First-principles data

We ran PBEsol on rhombohedral NaLiTaNbO6 (No. 146) and found that its cell volume V (hexagonal axes) is 339.8 Å³, its number of formula units Z is 3 and its volume per atom is 11.33 Å³.
We ran PBE on orthorhombic TlAgSe (No. 62) and found that its unit cell volume (12 atoms) is 304.7 Å³.
When tetragonal Mn2GeAl (No. 123) is calculated with PBEsol, the volume of the unit cell is 48.56 Å³ and the number of atoms in the cell is 4.
We ran HSE06 on hexagonal BaNi3Ag2 (No. 191) (remark: doubtful: a missing or small moment may come from starting with too little spin, or none) and found that its unit cell volume (Z = 1) is 108.0 Å³ and its volume per atom is 17.99 Å³.
We ran EAM (force field) on orthorhombic Ta4Au (No. 69) (remark: doubtful: it relaxed to a cell whose proportions differ from the given one's by over 8%) and found that its cell volume is 363.8 Å³ and its number of atoms in the cell is 20.
We ran PET-OMat-S (machine-learned potential) on cubic Mg2SiS4 (No. 227) and found that its cell volume is 1069 Å³ and its number of atoms in the cell is 56.
We ran r2SCAN on rhombohedral NaLuO2 (No. 166) and found that its cell volume V (hexagonal axes, 12 atoms) is 156.6 Å³.
We ran r2SCAN on Co2C (Pnnm) and found that its unit cell volume (6 atoms) is 54.06 Å³.
We ran MACE-MPA-0 (machine-learned potential) on hexagonal MoSiC2 (No. 186) and found that its unit cell volume (Z = 2) is 93.09 Å³.
When monoclinic LaVI5O16 (No. 14) is calculated with MS2, the unit cell volume is 1409 Å³ and the number of atoms in the cell is 92.
When Pb4CdTe5 (I4/mmm) is calculated with MACE-MPA-0 (machine-learned potential), the cell volume V (20 atoms) is 683.6 Å³.
We ran MACE-MPA-0 (machine-learned potential) on tetragonal TaNb7 (No. 123) and found that its cell volume is 146.1 Å³ and its number of formula units Z is 1.